Calculations on chromium vanadium selenide (Cr2VSe4) (C2/m) (temperature: 600 K) with r2SCAN yield a median heat-carrier MFP of 19 nm, a median vg of heat-carrying phonons of 2.4 km s⁻¹ and a median lifetime of the phonons responsible for heat conduction of 7.5 ps.
With r²SCAN+rVV10, we obtain for the Rh (111)/Li2SiO3 (100) interface a vertical distance across the interface of 2.19 Å.
Calculations on barium lanthanum ruthenium oxide (Ba2LaRuO6) (C2/m) with HSE06 yield a theoretical smallest direct gap of 2.55 eV and a bandgap calculated with spin–orbit coupling (SOC) of 2.41 eV.
Calculations on Rb3Cr2NpSe6 (C2/m) with r²SCAN+rVV10 yield a Cr-projected spin moment magnitude from a calculation with spin-orbit coupling of 3.11 Bohr magnetons, a Np-projected spin moment magnitude from a calculation with spin-orbit coupling of 3.43 Bohr magnetons and a total spin moment M_spin with spin–orbit coupling (SOC) of 9.87 μB per formula unit.
With r2SCAN, we obtain for intermetallic MgYPt2Al2 (P-3m1) a mean atomic volume of 18.2 Å3/atom.
Calculations on intermetallic Au2Al (Cmc21) with HSE06 yield a mean atomic volume of 17.2 Å3/atom.
Calculations on a (001)-oriented surface of barium niobium oxide (BaNb2O6) (C2221) (outermost layer a half-occupied layer of Ba2O2, subsurface 3 O) with r2SCAN yield an avg. surface energy γs of 0.89 J/m² and a half the trace of the mean surface stress tensor (tensile positive) of 0.3 N/m.
Calculations on BeZn2PbTe4 (P-42m) with LDA yield an electronic DOS in a window of about ±0.2 eV centered on the Fermi energy of 0.074 states/eV per atom.
With r2SCAN, we obtain for intermetallic CrNi2Rh (Pmm2) an E_form of 0.00 eV atom⁻¹.
With r2SCAN, we obtain for Ti2Mn2GaC3 (P63/mmc) an E_form of -0.58 eV atom⁻¹.
With r2SCAN, we obtain for magnesium zinc titanium oxide (MgZnTi2O6) (R3) a phonon cutoff frequency of 791 cm⁻¹, a frequency of the highest longitudinal optical (LO) mode at the Γ point of 791 cm⁻¹, a phonon band centre of 382 cm⁻¹, a TD derived from the average phonon frequency of 733 K, a maximum phonon gap width Δω_max of 6 cm⁻¹ and an E_ZPE of 71.1 meV/atom.
With r2SCAN, we obtain for Rb2Mg(TeO3)2 (R-3m) a magnitude of CQ(O) of 6.33 MHz and a highest zero-field quadrupole resonance frequency of the O nuclei of 1.90 MHz.